Calculated properties

compound & space group & functional & result \\
\hline
triclinic Re$_3$S$_2$I$_3$Br$_2$ & P-1, no. 2 & PBE & conventional cell volume (Z = 2) 748.4 Å³; volume per atom 37.42 Å³ \\
monoclinic RbHgMnBr$_5$ & C2/c, no. 15 & r²SCAN+U+rVV10 & conventional cell volume (32 atoms) 1063 Å³ \\
monoclinic Pd$_2$AlSi & P2$_1$/c, no. 14 & r2SCAN & conventional cell volume (16 atoms) 240.5 Å³ \\
trigonal MoSn$_3$Se$_8$ & P-3m1, no. 164 & rVV10 & conventional cell volume 307.4 Å³; number of atoms in the cell 12; volume per atom 25.61 Å³ \\
Hg2InBi5 & Cm & r²SCAN+rVV10 & conventional cell volume 475.2 Å³; number of formula units Z 2 \\
rhombohedral LaPaO$_4$ & R-3m, no. 166 & r2SCAN & conventional cell volume (hexagonal axes) 254.7 Å³; number of formula units Z 3 \\
rhombohedral CsSnI$_3$ (cesium tin iodide) & R-3m, no. 166 & PBEsol & conventional cell volume (hexagonal axes) 691.3 Å³; number of formula units Z 3; volume per atom 46.09 Å³ \\
MnP-type platinum silicide & - & r2SCAN & conventional cell volume (Z = 4) 120.6 Å³ \\
cubic Ce$_3$Pt$_3$Bi$_4$ & I-43d, no. 220 & r2SCAN & conventional cell volume (40 atoms) 1030 Å³; volume per atom 25.74 Å³ \\
monoclinic ZnNi$_{12}$O$_6$(OH)$_{10}$F$_4$ & Cm, no. 8 & r²SCAN+U & conventional cell volume 737.9 Å³; number of atoms in the cell 86 \\
orthorhombic Ta$_3$V$_3$Rh$_2$ & Pmm2, no. 25 & r2SCAN & conventional cell volume 122.3 Å³; number of formula units Z 1 \\
orthorhombic Ga$_3$AlAs$_2$P$_2$ & Pmm2, no. 25 & optB88-vdW & conventional cell volume 177.2 Å³; number of formula units Z 1 \\
CuAu-type InGaP$_2$ & - & r²SCAN+rVV10 & conventional cell volume 90.68 Å³; number of formula units Z 1 \\
trigonal CeCuPH & P-3m1, no. 164 & r2SCAN & conventional cell volume (8 atoms) 122.0 Å³ \\
tetragonal GdNi$_2$GeSi & I4mm, no. 107 & r2SCAN & conventional cell volume 155.4 Å³; number of formula units Z 2 \\
monoclinic ZrS$_3$ (zirconium trisulfide) & P2$_1$/m, no. 11 & r²SCAN+D3(BJ) & conventional cell volume (Z = 2) 166.5 Å³; volume per atom 20.81 Å³ \\